Computed values

According to r²SCAN+rVV10, TlBSe<sub>3</sub> (Cc) has a hydrogenic donor binding energy of 18.1 meV, an effective Bohr radius of a hydrogenic donor of 21.1 Å and a static dielectric constant for point-charge screening of 19.3.
According to r²SCAN+rVV10, AgGa<sub>4</sub>As<sub>3</sub>Se<sub>2</sub> (I-4m2) has a hydrogenic donor binding energy of 5.8 meV, an effective Bohr radius of a hydrogenic donor of 99.3 Å and a static dielectric constant for point-charge screening of 12.4.